Computed values

| formula | symmetry | system | theory | remark | result |
|---|---|---|---|---|---|
| GaV<sub>2</sub> | No. 139 | - | DFT-LDA | - | E<sub>form</sub> -0.23 eV per atom |
| A-type La<sub>2</sub>O<sub>3</sub> | - | (Sr<sub>La</sub>–Zr<sub>La</sub>) defect complex | HSE06 hybrid DFT | a level of Zr_La(0) may be missing | binding energy of the complex (neutral defects, positive if bound) 4.51 eV |